DFT results

We ran r2SCAN meta-GGA on AlInMgS₄ [Imma, no. 74] and found that its K0 is 83 GPa.
When CoHf₄Ni₃ [Pmm2, no. 25] is calculated with r2SCAN meta-GGA, the Drude plasma frequency is 3.00 eV, the rms electron group velocity at EF is 2.85 ×10⁵ m/s, the λ × ρ0 is 17.0 ×10⁻¹⁶ Ω m², the smallest principal plasma frequency is 2.83 eV, the maximum Drude plasma frequency is 3.22 eV and the ρ × λ (best axis) is 14.9 ×10⁻¹⁶ Ω m².
When Ga incorporated on the Si sublattice (Ga_Si) in osmium sesquisilicide [Pbcn, no. 60] (site 8d at 0.13 0.4 0.4) is calculated with HSE06 hybrid DFT, the (0/-1) charge transition level above the VBM is 0.00 eV and the (0/-1) charge transition level below the CBM is 1.42 eV.
We ran r2SCAN+U+rVV10 shifted to the HSE06 gap on CdCl2-type nickelous chloride [R3̄m, no. 166] and found that its n∞ is 1.92, its ion-clamped dielectric constant is 3.70, its index of refraction at 589 nm is 1.97, its long-wavelength birefringence is 0.069, its birefringence Δn at 589 nm is 0.077 and its V-number is 30.
We ran r2SCAN+U on AcB₄Cr₃O₁₂ [R32, no. 155] and found that its energy separation between the spin-up and spin-down valence band maxima is 0.20 eV and its onset of opposite-spin states above the bottom of the conduction band is 0.20 eV.
We ran r2SCAN meta-GGA on Ag₃AlBa₄ [Pmm2, no. 25] and found that its Drude plasma frequency is 2.55 eV, its rms electron group velocity at EF is 3.76 ×10⁵ m/s, its λ × ρ0 is 30.4 ×10⁻¹⁶ Ω m², its smallest principal plasma frequency is 1.35 eV, its maximum Drude plasma frequency is 2.99 eV and its ρ × λ (best axis) is 22.1 ×10⁻¹⁶ Ω m².
We ran r2SCAN meta-GGA on BaCN2 [R-3m] and found that its principal EFG component Vzz at the N site is 1.17 ×10²¹ V/m², its N quadrupolar asymmetry parameter ηQ is 0.00, its N quadrupolar coupling magnitude is 0.577 MHz and its highest NQR transition frequency for N is 0.433 MHz.
When CoIrSi [Pnma, no. 62] is calculated with r2SCAN meta-GGA, the worst-axis resistivity scaling figure of merit ρ0 × λ is 18.2 ×10⁻¹⁶ Ω m² and the spin polarization P of the electric current is 28 %.
We ran r2SCAN with HSE06 band edges on Na incorporated on the In sublattice (Na_In) in IGZO [R3m, no. 160] (remark: further charges may be stable) and found that its (-1/-2) charge transition level above the VBM is 1.11 eV and its (-1/-2) charge transition level below the CBM is 1.90 eV.
When IrMo₂ [I4/mmm, no. 139] is calculated with DFT-LDA, the cell volume per atom is 14.8 Å^3/atom.
When electrons as charge carriers in FLa₂NSe [C2/m, no. 12] is calculated with r2SCAN with spin–orbit coupling, the S (600 K, doping 1e+18 cm⁻³) is -661 uV/K, the S (600 K, doping 1e+19 cm⁻³) is -464 uV/K, the S (600 K, doping 1e+20 cm⁻³) is -270 uV/K and the S (600 K, doping 1e+21 cm⁻³) is -105 uV/K.
We ran r2SCAN meta-GGA on rock salt cerium(III) nitride and found that its partial DOS of Ce 5d states at EF per eV and Ce atom is 0.29, its partial DOS of Ce 4f states at EF per eV and Ce atom is 1.44 and its partial DOS of N 2p states at EF per eV and N atom is 0.025.
We ran r2SCAN+rVV10 on B₂Ba₂PbS₆ [C2/m, no. 12] and found that its electron effective mass mn* (density of states) is 0.54 m0, its effective DOS Nc (T = 300 K) is 9.9e+18 cm^-3, its spacing of the two lowest CBs is 1.21 eV, its hole mass is 0.65 m0, its density of states effective mass of holes is 1.2 m0 and its effective valence band density of states (300 K) is 3.3e+19 cm^-3.
When free holes in calcium dioxide [C2/c, no. 15] is calculated with r2SCAN with spin–orbit coupling, the S (300 K, doping 1e+18 cm⁻³) is 743 uV/K, the S (300 K, doping 1e+19 cm⁻³) is 545 uV/K, the S (300 K, doping 1e+20 cm⁻³) is 348 uV/K and the S (300 K, doping 1e+21 cm⁻³) is 162 uV/K.
We ran HSE06 hybrid DFT on Al vacancy in wurtzite AlAs [P63mc] and found that its (+3/+1) charge transition level above the VBM is 0.49 eV, its (+3/+1) charge transition level below the CBM is 1.90 eV, its (+1/-1) charge transition level above the VBM is 0.66 eV, its (+1/-1) charge transition level below the CBM is 1.73 eV, its (-1/-2) charge transition level above the VBM is 0.96 eV and its (-1/-2) charge transition level below the CBM is 1.43 eV.
When F₄ITl₅ [C2/m, no. 12] is calculated with r2SCAN+rVV10, the cell volume per atom is 24.1 Å^3/atom.
We ran r2SCAN meta-GGA on CuMn₂Zr₃ [P4/mmm, no. 123] (remark: metallic, and in good metals electrons carry most of the heat) and found that its bulk modulus divided by modulus of rigidity is 2.42, its longitudinal wave velocity is 4.62 km s⁻¹, its transverse acoustic velocity is 2.38 km s⁻¹, its mean acoustic wave velocity is 2.67 km s⁻¹, its Debye temperature θD is 300 K and its minimum lattice thermal conductivity κ_min is 0.75 W m-1 K-1.
When AsLiSe₄Zn(1 0 0) [I4̄, no. 82] is calculated with r2SCAN meta-GGA, the surface energy σ is 0.29 J/m^2.
When Sr2CuO2I2 [I4/mmm] is calculated with r2SCAN+rVV10 (remark: without LO-TO splitting), the highest-frequency Γ mode without LO–TO splitting is 453 1/cm.
We ran r2SCAN meta-GGA on Ru₂SbZr [I4/mmm, no. 139] (remark: the magnetic order is undecided) and found that its maximum on-site magnetic moment is 0.53 μ_B, its saturation magnetic polarisation Js is 0.17 T, its absolute value of the spin polarization at EF is 100 % and its magnetic energy difference ΔE = E_other − EFM (lowest-energy other order) is 3 meV per magnetic atom.
We ran r2SCAN meta-GGA on HfGeO4 [I41/amd] (temperature: 300) and found that its max. principal κL (300 K, BTE, r2SCAN) is 14.37 W m-1 K-1, its directionally averaged lattice thermal conductivity κl at room temperature for a monoisotopic composition (Peierls–Boltzmann equation, r2SCAN) is 13.07 W m-1 K-1, its four-phonon scattering rate of heat-carrying phonons normalized to their total rate at room temperature (Boltzmann equation, r2SCAN functional) is 4.0 %, its phonon mean free path at 50% cumulative lattice thermal conductivity at room temperature (BTE, r2SCAN) is 49.6 nm, its κ_lat along the a axis at room temperature from the phonon Boltzmann equation in r2SCAN is 12.27 W m-1 K-1 and its κ_lat,b (300 K, BTE, r2SCAN) is 12.27 W m-1 K-1.
We ran r2SCAN+rVV10 shifted to the HSE06 gap on cubic strontium dichloride and found that its lowest photon energy with direct absorption coefficient α_dir ≥ 10 μm⁻¹ is 7.62 eV, its direct optical absorption coefficient α at λ = 589 nm is 0.00 per μm and its ideal solar cell efficiency for a 0.5 μm thick absorber with direct absorption only is 0.0 %.
When BaBi₂Li₂Sr(112̄0) [P3̄m1, no. 164] (9.9 Å film) is calculated with r2SCAN meta-GGA, the conduction band minimum below the vacuum level is 2.45 eV.
When As₂CaCoO₇ [P2₁/c, no. 14] is calculated with r2SCAN+U shifted to the HSE06 gap, the lowest photon energy with direct absorption coefficient α_dir ≥ 1 μm⁻¹ is 4.63 eV, the theoretical blueshift of the absorption onset from the bandgap is 0.59 eV, the lowest photon energy with direct absorption coefficient α_dir ≥ 10 μm⁻¹ is 5.68 eV, the direct optical absorption coefficient α at λ = 589 nm is 0.00 per μm and the ideal solar cell efficiency for a 0.5 μm thick absorber with direct absorption only is 0.0 %.
When KSSeY [R3m, no. 160] is calculated with r2SCAN+rVV10 shifted to the HSE06 gap, the lowest photon energy with direct absorption coefficient α_dir ≥ 1 μm⁻¹ is 3.73 eV, the theoretical blueshift of the absorption onset from the bandgap is 0.82 eV, the lowest photon energy with direct absorption coefficient α_dir ≥ 10 μm⁻¹ is 3.86 eV, the direct optical absorption coefficient α at λ = 589 nm is 0.00 per μm and the ideal solar cell efficiency for a 0.5 μm thick absorber with direct absorption only is 0.3 %.
We ran HSE06 hybrid DFT on CuF₈HgNa₂ [P1̄, no. 2] and found that its theoretical minimum vertical gap between the valence and conduction bands is 2.74 eV and its theoretical band gap in the presence of spin-orbit coupling is 2.21 eV.
We ran r2SCAN meta-GGA on AgO₄Te [C2/c, no. 15] and found that its net magnetization is 0.00 μ_B/atom.
We ran r2SCAN+rVV10 with HSE06 band edges on F incorporated on the Se sublattice (F_Se) in CdMgSe₄Zn₂ [I4̄2m, no. 121] and found that its (+1/-1) charge transition level above the VBM is 1.93 eV and its (+1/-1) charge transition level below the CBM is 0.50 eV.
When 87R-SiC [R3m] (+2.4% biaxial strain in the (0001) plane) is calculated with GFN1-xTB (tight binding), the electron effective mass is 0.63 m0. In experiments on unstrained SiC (α, P63mc), the electron mass is 0.6 m_e (averaged effective mass).
We ran r2SCAN meta-GGA on BaF₆Ga [R3̄m, no. 166] and found that its F 2p electron count per atom (filled states) is 5.6 and its mean energy of the filled fluorine 2p states measured from the Fermi level is -1.41 eV.
When β-copper divanadate [C2/c, no. 15] (at 300 K) is calculated with r2SCAN meta-GGA, the cubic-to-harmonic force ratio in percent at classical thermal displacements is 16.
When CaGa₃Mg [I4̄m2, no. 119] is calculated with r2SCAN meta-GGA (remark: metallic, and in good metals electrons carry most of the heat), the electronic thermal conductivity from the Wiedemann–Franz law at room temperature is 51 W m-1 K-1, the bulk modulus divided by modulus of rigidity is 1.33, the longitudinal wave velocity is 5.03 km s⁻¹, the transverse acoustic velocity is 3.08 km s⁻¹, the mean acoustic wave velocity is 3.40 km s⁻¹, the Debye temperature θD is 369 K and the minimum lattice thermal conductivity κ_min is 0.83 W m-1 K-1.